amorphous SiO2 on 3C-SiC(001), slab 1 of 3 by r2SCAN+rVV10 (remark: an idealized interface; not checked against measurements) → inverse interfacial capacitance density in the optical limit 8.3 m²/F, EOT increase with ions held fixed 2.8 angstrom
orthorhombic SrZrO$_3$(010)/hexagonal WN(10$\bar{1}$0) interface by r2SCAN+rVV10 (remark: an idealized interface; this method failed its lab check) → inverse interfacial capacitance density in the optical limit 1.8 m²/F, EOT increase with ions held fixed 0.6 angstrom
trigonal GeO$_2$(10$\bar{1}$0)/bcc Nb(110) interface by r2SCAN+rVV10 (remark: an idealized interface; this method failed its lab check) → inverse interfacial capacitance density in the optical limit -3.4 m²/F, EOT increase with ions held fixed -1.2 angstrom